| compound | symmetry | theory | N(EF) with SOC [per eV per atom] |
|---|---|---|---|
| Ag2SnSe2 | #166 | r2SCAN | 0.10 |